DFT results

At the HSE06 level, AgAuZr$_{2}$(110) [#123] (8.6 Å film) (remark: doubtful: it includes the strain energy of another functional's geometry) shows an E$_{surf}$ of 1.4 J m⁻².
According to MACE-MPA-0 (machine-learned potential), Sn$_{4}$Co(001) [#142] (11.5 Å film) has an E$_{surf}$ of 0.5 J m⁻².
At the SG4 level, Zr$_{3}$Ba$_{2}$O$_{8}$(110) [#12] (17.2 Å film) (remark: doubtful: it includes the strain energy of another functional's geometry) shows an E$_{surf}$ of 0.8 J m⁻².
According to r2SCAN, FeTaP(210) [#62] (no spin) has an E$_{surf}$ of 2.4 J m⁻².
According to HISS, Zn$_{4}$AgSr$_{5}$(101) [#123] (7.5 Å film) (remark: doubtful: it includes the strain energy of another functional's geometry) has an E$_{surf}$ of 0.6 J m⁻².
According to r2SCAN+rVV10, C$_{26}$H$_{22}$Bi$_{2}$Br$_{6}$S$_{4}$(01$\bar{1}$) [#2] (outermost layer H, subsurface H and Br) has an E$_{surf}$ of 0.1 J m⁻².
According to MACE-MPA-0 (machine-learned potential), Au$_{5}$Ti$_{3}$(110) [#123] (12.0 Å film) has an E$_{surf}$ of 1.1 J m⁻².
According to r2SCAN+rVV10, the (100) surface of Mo2Tc [I4/mmm] has an E$_{surf}$ of 3.3 J m⁻².
According to r2SCAN+rVV10, the (213) surface of MgGeSb2 [I-42d] (remark: may be polar) has an E$_{surf}$ of 0.7 J m⁻².
According to BEEF-vdW, Ag$_{3}$Pt(010) [#12] (4.2 Å film) (remark: doubtful: it includes the strain energy of another functional's geometry) has an E$_{surf}$ of 1.1 J m⁻².
At the r2SCAN level, IrRu$_{3}$Y$_{2}$(10$\bar{1}$1) [#166] shows an E$_{surf}$ of 2.0 J m⁻².
According to WC, the (010) surface of Cd2ZnSeTe2 [Cmc21] (7.6 Å film) (remark: doubtful: it includes the strain energy of another functional's geometry) has an E$_{surf}$ of 0.3 J m⁻².
According to r2SCAN, the (001) surface of Rb4Ir4Pt4Ge3SiAs4 [P4mm] has an E$_{surf}$ of 0.3 J m⁻².
According to r2SCAN+rVV10, Ga$_{7}$Pd$_{4}$La$_{3}$(112) [#12] has an E$_{surf}$ of 1.2 J m⁻².
At the r2SCAN level, the (130) surface of HfZrO [Cmmm] shows an E$_{surf}$ of 1.9 J m⁻².
According to r2SCAN, BaLiBS$_{3}$(100) [#14] has an E$_{surf}$ of 0.4 J m⁻².
At the r2SCAN level, Ir$_{2}$Si(100) [#62] (5.3 Å film) shows an E$_{surf}$ of 2.4 J m⁻².
According to r2SCAN+rVV10, fluorite-type SrCl$_{2}$(110) [#225] has an E$_{surf}$ of 0.4 J m⁻².
According to r2SCAN+U+rVV10, GeMoO$_{5}$(010) [#13] has an E$_{surf}$ of 0.3 J m⁻².
At the LDA level, InPu(110) [#123] (6.6 Å film) shows an E$_{surf}$ of 1.2 J m⁻².
At the r2SCAN+rVV10 level, ZnCd$_{2}$Te$_{3}$(33$\bar{1}$) [#9] shows an E$_{surf}$ of 0.4 J m⁻².
According to LDA, Sn$_{2}$InLa$_{6}$(10$\bar{1}$0) [#189] (15.0 Å film) (remark: doubtful: it includes the strain energy of another functional's geometry) has an E$_{surf}$ of 0.9 J m⁻².
At the r2SCAN+rVV10 level, Bi$_{2}$ZnSr(021) [#63] shows an E$_{surf}$ of 0.4 J m⁻².
According to r2SCAN, AlGaBeO$_{4}$(013) [#74] (remark: may be polar) has an E$_{surf}$ of 1.6 J m⁻².
According to r2SCAN+U, the (110) surface of MgV2O6 [P-1] has an E$_{surf}$ of 0.5 J m⁻².
At the r2SCAN level, NaCl-type BaO(110) (outermost layer half a layer of BaO, subsurface BaO) shows an E$_{surf}$ of 0.6 J m⁻².
According to r2SCAN+rVV10, Pd$_{7}$Mn$_{3}$(11$\bar{1}$) [#12] has an E$_{surf}$ of 2.1 J m⁻².
According to r2SCAN, Ga$_{3}$PtZr$_{4}$(001) [#44] has an E$_{surf}$ of 1.4 J m⁻².
At the PET-OMat-S (machine-learned potential) level, Ni$_{2}$FeMn(110) [#47] (6.0 Å film) (remark: not the ground state) shows an E$_{surf}$ of 2.0 J m⁻².
At the PBEsol level, Ag$_{2}$RaSiSe$_{4}$(001) [#23] (4.2 Å film) shows an E$_{surf}$ of 0.3 J m⁻².
At the r2SCAN level, CuBa$_{2}$F$_{6}$(102) [#139] (outermost layer half a layer of F, subsurface Ba) shows an E$_{surf}$ of 0.6 J m⁻².
According to PET-OMat-S (machine-learned potential), Fe$_{2}$BaSi$_{2}$(101) [#139] (15.2 Å film) has an E$_{surf}$ of 1.1 J m⁻².